Simulation summary

At the HSE06 hybrid DFT level, ZnSr2F6 [P21/c] shows a calculated energy gap of 7.78 eV.
At the DD-RSH-CAM with spin-orbit coupling level, TaOBr3 [I4/mmm] shows a calculated energy gap of 4.12 eV.
At the mTASK level, ZrHf2SSe5 [Cm] (biaxial ε∥ = -1%, (001) plane) shows a calculated energy gap of 1.25 eV.
At the HSE06 hybrid DFT level, Cr2ScTe4 [C2/m] shows a calculated energy gap of 0.00 eV.
At the HSE06 hybrid DFT level, Sr4RuO6 [R-3c] shows a calculated energy gap of 1.94 eV.
At the HSE06 hybrid DFT level, LaScC [Pmmn] shows a calculated energy gap of 0.00 eV.
At the r2SCAN+rVV10 level, Pu2AgK2S6 [C2/m] shows a calculated energy gap of 0.14 eV.
According to HSE06 hybrid DFT, C11H18O3 [P21] has a calculated energy gap of 5.73 eV.
At the HSE06 hybrid DFT level, Mo3Ac2O12 [C2/c] shows a calculated energy gap of 5.23 eV.
According to r2SCAN meta-GGA, Au12Ca [I4/mmm] has a calculated energy gap of 0.00 eV.
According to HSE06 hybrid DFT, BaLi2As2 [I4/mmm] has a calculated energy gap of 0.61 eV.
According to DD-r2SCANH with spin-orbit coupling, TlIBr2 [R-3m] has a calculated energy gap of 2.87 eV.
According to HSE06 hybrid DFT, Rb3GePSe7 [P-1] has a calculated energy gap of 2.50 eV.
According to r2SCAN+rVV10, tetragonal cobalt monoselenide [P4/nmm] has a calculated energy gap of 0.00 eV.
According to DD-r2SCANH with spin-orbit coupling, matlockite-type lead bromide fluoride has a calculated energy gap of 3.89 eV.
At the HSE06 hybrid DFT level, the (010) surface plane of InTiHf3 [Cmcm] (film thickness 11.3 Å) shows a calculated energy gap of 0.00 eV.
At the HLE17 level, NaScSe2 [R3m] (constrained to the ScAgSe2 lattice) shows a calculated energy gap of 1.88 eV.
According to HSE06 hybrid DFT, Al3In2P3As2 [R3m] has a calculated energy gap of 1.56 eV.
At the DD-r2SCANH with spin-orbit coupling level, TiAl2ZnN4 [Pc] shows a calculated energy gap of 4.76 eV.
According to HSE06 hybrid DFT, Sc4SiO8 [C2/m] has a calculated energy gap of 5.29 eV.
According to HSE06 hybrid DFT, BaMg2Cu2 [I4/mmm] (on the lattice of CaMg2Cu2) has a calculated energy gap of 0.00 eV.
At the HSE06 hybrid DFT level, zirconium nitride bromide [R-3m] shows a calculated energy gap of 2.36 eV.
According to HSE06 hybrid DFT, CaCuSiO4·H2O [P21/c] has a calculated energy gap of 4.18 eV.
At the r2SCAN+U+rVV10 level, VPbBr4 [C2/m] shows a calculated energy gap of 2.34 eV.